Calculated properties

Calculations on Cl2Ga (Pnna) with HSE06 hybrid DFT yield a cell volume V (24 atoms) of 735.8 Å³.